DFT results

| crystal | space group | functional | conventional cell volume [Å³] | number of formula units Z |
|---|---|---|---|---|
| Cs3CoCl5 | I4/mcm | r2SCAN+U+rVV10 | 1193 | 4 |